Calculated properties

[r²SCAN] tetragonal Zr2Si in I4/mcm, tetragonal: isochoric heat capacity (50 K) = 12.0 J/(mol K), isochoric heat capacity (100 K) = 38.1 J/(mol K), isochoric heat capacity (200 K) = 61.2 J/(mol K), isochoric heat capacity (298 K) = 68.1 J/(mol K), isochoric heat capacity (600 K) = 72.9 J/(mol K), isochoric heat capacity (1000 K) = 74.1 J/(mol K)
[PET-MAD, harmonic, on a structure that the potential relaxed and DFT didn't] monoclinic Au2GaSi2 in P2_1/m, monoclinic: ratio of the lowest phonon gap's upper edge to its lower (1 if there is no gap) by a learned potential = 1, zero-point energy by a learned potential = 35.9 meV per atom, vibrational entropy at 298 K by a learned potential = 182.0 J/(mol K)
[PBEsol+DMFT] monoclinic CaLaCoCu in C2, monoclinic: electronic heat capacity coefficient γ = 9.212 mJ/(mol K²)
[r2SCAN+rVV10] trigonal Gd2PIBr in P3m1, trigonal: energy above hull = 4 meV/atom, cohesive energy = 4.87 eV/atom, states at Fermi level = 0.28 per eV per atom, unenhanced Sommerfeld coefficient = 3.25 mJ/(mol K²), density = 6.23 g/cm³, formation energy with spin-orbit coupling = -1.851 eV/atom
[first-order quasi-harmonic phonons in HSE06 (with r2SCAN's k-mesh correction)] CuAl2-type Ta2Ni in I4/mcm: mean linear thermal expansion at 300 K by HSE06 = 6.3 10⁻⁶/K, mean linear thermal expansion from 300 to 1000 K by HSE06 = 6.6 10⁻⁶/K, mean Grüneisen parameter at 300 K by HSE06 = 1.70, thermal pressure coefficient at 300 K by HSE06 = 4.38 MPa/K, Reuss bulk modulus at 300 K by HSE06 = 227.6 GPa, heat capacity at constant pressure at 300 K by HSE06 = 72.9 J/(mol K)
[r2SCAN+rVV10] La2PdAs2 in P63/mmc: energy above hull = 3 meV/atom, cohesive energy = 5.38 eV/atom, states at Fermi level = 0.13 per eV per atom, unenhanced Sommerfeld coefficient = 1.50 mJ/(mol K²), density = 7.06 g/cm³
[PBEsol+DMFT] Z-phase TaCrN in P4/nmm: electronic heat capacity coefficient γ = 2.907 mJ/(mol K²)
[r²SCAN] tetragonal TiNb4Mo5 in P4/mmm, tetragonal: energy above hull = 26 meV/atom, cohesive energy = 5.96 eV/atom, states at Fermi level = 0.79 per eV per atom, unenhanced Sommerfeld coefficient = 18.7 mJ/(mol K²), density = 9.07 g/cm³
[PBEsol+DMFT] tetragonal ordered Ta2.5Nb0.5In in I4/mmm, tetragonal: electronic heat capacity coefficient γ = 4.768 mJ/(mol K²)
[r²SCAN] tetragonal ZrPdAu in I4mm, tetragonal: energy above hull = 0.0 meV/atom, cohesive energy = 5.20 eV/atom, states at Fermi level = 0.38 per eV per atom, unenhanced Sommerfeld coefficient = 2.70 mJ/(mol K²), density = 12.19 g/cm³, formation energy with spin-orbit coupling = -0.813 eV/atom
[PET-OMAD-S (machine-learned potential)] rock-salt CaTe: mean linear thermal expansion coefficient at 300 K = 13.72 10⁻⁶/K, mean Grüneisen parameter at 300 K = 1.309, heat capacity at constant pressure at 300 K = 49.00 J/(mol K), entropy at 298.15 K = 80.66 J/(mol K) [expt.: standard entropy = 80.8 J/(mol K) (B1, 298.15 K)]
[r²SCAN] monoclinic Ca3Cu3Al8 in C2/m, monoclinic: energy above hull = 87 meV/atom, cohesive energy = 3.60 eV/atom, states at Fermi level = 0.32 per eV per atom, unenhanced Sommerfeld coefficient = 10.5 mJ/(mol K²), density = 3.40 g/cm³